- ordered TiSSe0.5Te0.5 (Cm): r2SCAN+rVV10 volume 22.3 Å³/atom
- ZnSb2(111) slab (P41212): DFT-r2SCAN surface energy 0.45 J/m2